Compound, Symmetry, System, Method, Remark, Surface energy per unit area [J m-2], experimental value
ErZnAsO, P4/nmm, (101) surface, r²SCAN, -, 0.97, -
Zr4ON, I41md, (001) surface, r²SCAN, -, 2.12, -
(001) Ir5Rh4 surface, "I4/mmm, tetragonal", 7.6 Å film, GGA-PBEsol, -, 3.18, -
(001) Zr3TaTc4C4 surface, "Pma2, orthorhombic", -, r²SCAN, -, 1.79, -
Ag2CdSiTe3Se, Cm, (010) surface, r2SCAN+rVV10, perhaps lowered by a distortion, 0.50, -
(010) Tl2PdAs4Se6S2 surface, "Cm, monoclinic", -, r2SCAN+rVV10, -, 0.35, -
BaNi2Si2, Cmcm, "(001) surface, ending in half a plane of Ba over Si", r²SCAN, -, 0.85, -
Hg2SnSe4, I-4, (001) surface, r2SCAN+rVV10, -, 0.36, -
(010) alpha-bismuth tantalate surface, -, -, r²SCAN, -, 0.73, -
Na15Ge4, I-43d, (211) surface, r²SCAN, -, 0.39, -
(10-12) SmZr2N3 surface, "P-3m1, trigonal", -, r²SCAN, -, 1.40, -
(0001) Zr2CCl2 surface, "P-3m1, trigonal", -, r²SCAN, -, 0.03, -
W3Mo3Al2, R32, "(10-10) surface, 10.1 Å film", DFT-LDA, doubtful: it includes the strain energy of another functional's geometry, 3.49, -
(100) ScNbSi surface, "P4/nmm, tetragonal", 9.6 Å film, HSE, doubtful: it includes the strain energy of another functional's geometry, 2.12, -
(102) SrCuSeF surface, "P4/nmm, tetragonal", CuF termination above SrSe, r²SCAN, -, 0.49, -
(103) La2RhAl4Ge2 surface, "I4/mmm, tetragonal", La termination above Al, r²SCAN, -, 1.40, -
(061) Fe2AlB2 MAB phase surface, -, -, r²SCAN, -, 2.40, -
(001) Ba5SiI4 surface, "I4/m, tetragonal", -, r²SCAN, -, 0.25, -
(001) SrCrP2O7 surface, "P21/c, monoclinic", O termination above Sr, r2SCAN+U, -, 0.91, -
(131) Zr6C2O3N surface, "C2/m, monoclinic", Zr6C2O3N termination above Zr6C2O3N, r²SCAN, -, 1.64, -
(11-22) omega-zirconium surface, -, -, r²SCAN, -, 1.81, "Zr (α (hcp), P63/mmc): mean surface energy = 1.9 J/m²"
(11-20) NaZrS2 surface, "R-3m, rhombohedral", 9.1 Å film, r²SCAN, -, 0.76, -
Au, Fm-3m, "(10-11) surface, 12.1 Å film", HSE, doubtful: it includes the strain energy of another functional's geometry, 0.77, Au (Fm-3m): mean surface energy = 1.4 J/m² (solid-vapor)
(10-1) Pt2SnO6 surface, "Pm, monoclinic", -, r²SCAN, may be polar, 0.77, -